Crystal  Symmetry  Method  Result
Dy4Si3S12  P2_1/c  r2SCAN  number of electrons in occupied 5d states per Dy atom 1.7; number of electrons in occupied 3p states per Si atom 2.2; number of electrons in occupied 3p states per S atom 4.7; mean energy of the filled sulfur 3p states measured from the valence band edge -2.26 eV
K2GeSe2S  P-1  HSE06  calculated band gap Eg 3.0 eV
TlTiV4S8  C2/m  r2SCAN  total magnetic moment per atom 0.0 μB/atom
ordered Hg0.2Zn0.8S0.4Te0.6  Cm  PET-OMAD-S (machine-learned potential)  isotropic shear modulus μ (Hill approximation) 23.10 GPa; aggregate Young's modulus Y (VRH) 60.69 GPa; isotropic Poisson ratio (VRH) 0.314; polycrystalline longitudinal elastic wave velocity vl 3.779 km s⁻¹; polycrystalline shear wave velocity 1.969 km s⁻¹; Debye temperature (elastic) 223.3 K